{"formula": "ordered GeTe₀.₇₅Se₀.₂₅", "sg": "P2/c, no. 13", "xc": "r2SCAN+rVV10", "energy above the convex hull [meV per atom]": 60, "cohesive energy [eV per atom]": 3.36, "ρ [g/cm3]": 6.04, "formation energy with SOC [eV per atom]": -0.046}
{"formula": "Rb₂H₇P₃O₉", "sg": "P1̄, no. 2", "xc": "r²SCAN", "energy above the convex hull [meV per atom]": 19, "cohesive energy [eV per atom]": 4.19, "ρ [g/cm3]": 2.40}
{"formula": "Sr₂CuO₂(CO₃)", "sg": "I4/m, no. 87", "xc": "r2SCAN+U", "energy above the convex hull [meV per atom]": 19, "ρ [g/cm3]": 4.81}
{"formula": "YIn₂CrS₆", "sg": "R3, no. 146", "xc": "r²SCAN", "energy above the convex hull [meV per atom]": 64, "cohesive energy [eV per atom]": 4.20, "ρ [g/cm3]": 4.31}
{"formula": "Pu₃Si₂", "sg": "P2₁/c, no. 14", "xc": "r²SCAN", "remark": "One compound that might be among its lowest competing phases, Pu5Si4 (structure by analogy, space group P4_12_12, with 36 atoms in its primitive cell), went uncalculated, so the energy above the hull may be too low", "energy above the convex hull [meV per atom]": 43}
{"formula": "BaYb2CuO5", "sg": "Pnma", "xc": "r²SCAN", "energy above the convex hull [meV per atom]": 0.0, "cohesive energy [eV per atom]": 5.45, "ρ [g/cm3]": 8.74, "formation energy with SOC [eV per atom]": -2.787}
{"formula": "LaSi₃N₅", "sg": "P2₁2₁2₁, no. 19", "xc": "r²SCAN", "energy above the convex hull [meV per atom]": 0.0, "cohesive energy [eV per atom]": 6.13, "ρ [g/cm3]": 4.56}
{"formula": "CsAu₂F₇", "sg": "C2/c, no. 15", "xc": "r²SCAN", "energy above the convex hull [meV per atom]": 0.0, "cohesive energy [eV per atom]": 3.01, "ρ [g/cm3]": 5.80, "formation energy with SOC [eV per atom]": -1.668}
{"formula": "NaInSiS₄", "sg": "Cmcm, no. 63", "xc": "r²SCAN", "energy above the convex hull [meV per atom]": 32, "cohesive energy [eV per atom]": 3.79, "ρ [g/cm3]": 2.96}
{"formula": "RbAg₂IBr₂", "sg": "P2₁/m, no. 11", "xc": "r2SCAN+rVV10", "energy above the convex hull [meV per atom]": 14, "cohesive energy [eV per atom]": 2.82, "ρ [g/cm3]": 5.08, "formation energy with SOC [eV per atom]": -0.883}
{"formula": "MnVSb₂O₈", "sg": "Cmmm, no. 65", "xc": "r2SCAN+U", "energy above the convex hull [meV per atom]": 38, "ρ [g/cm3]": 5.92, "formation energy with SOC [eV per atom]": -1.928}
{"formula": "Pr₂ZnMnO₆", "sg": "C2/m, no. 12", "xc": "r2SCAN+U", "remark": "4f levels left out", "energy above the convex hull [meV per atom]": 0.0, "ρ [g/cm3]": 7.10, "net non-4f magnetic moment [μB per formula unit]": 0.00}